- tetragonal LaC2: r²SCAN cell volume V 102.5 Å³, number of atoms in the cell 6
- RaRu2O6 (No. 162): r²SCAN volume of the unit cell (Z = 1) 140.4 Å³
- Mn7Ni (Im-3m): r²SCAN (remark: doubtful) conventional cell volume (Z = 2) 238.1 Å³
- W2Ti4C5Si (No. 156): r²SCAN volume of the conventional unit cell 136.1 Å³, number of atoms in the cell 12
- BaAg5 (F-43m): PET-OMat-S (machine-learned potential) volume of the conventional unit cell 544.5 Å³, number of atoms in the cell 24
- HfCo2Al2 (No. 57): PBE unit cell volume (20 atoms) 283.4 Å³
- Rb2Ca2FeO4 (No. 12): PBE+U unit cell volume 670.3 Å³, number of atoms in the cell 36
- Ag3Cu3Sn2 (No. 6): r²SCAN volume of the unit cell 132.2 Å³, number of formula units Z 1, volume per atom 16.53 Å³